DFT results

According to r2SCAN + spin-orbit coupling, VPdCu (P4/nmm) has a local orbital moment on V for spin quantisation along the c axis of -0.001 Bohr magnetons and a V orbital moment for magnetization along the a axis of -0.003 Bohr magnetons.
According to r2SCAN + spin-orbit coupling, LaMnCo2 (R-3m) has a local orbital moment on Co for spin quantisation along the c axis of 0.074 Bohr magnetons and a Co orbital moment for magnetization along the a axis of 0.073 Bohr magnetons.
According to r2SCAN + spin-orbit coupling, Ba3Fe2PtO9 (P63mc) has a local orbital moment on Pt for spin quantisation along the c axis of 0.025 Bohr magnetons and a Pt orbital moment for magnetization along the a axis of 0.035 Bohr magnetons.
According to r2SCAN + spin-orbit coupling, Bi2CrSe4Cl (C2/m) has an orbital moment μL of Cr for b-axis magnetisation of -0.026 Bohr magnetons.
According to r2SCAN + spin-orbit coupling, MnCo2InC (P4/mmm) has an orbital moment μL of Co with magnetisation parallel to [1 −1 0] of 0.066 Bohr magnetons.
According to r2SCAN + spin-orbit coupling, MnSbF4 (I41/amd) has a local orbital moment on Sb for spin quantisation along the c axis of 0.000 Bohr magnetons.
At the r2SCAN + spin-orbit coupling level, NiPtAg2 (P4mm) shows a local orbital moment on Ni for spin quantisation along the c axis of 0.053 Bohr magnetons and an orbital moment μL of Pt with magnetisation parallel to [110] of 0.087 Bohr magnetons.